Simulation summary

According to GGA-PBEsol, monoclinic calcium tungstate (P2/c) has a mean bond length at the Ca site for 8-fold coordination of 2.491 Å.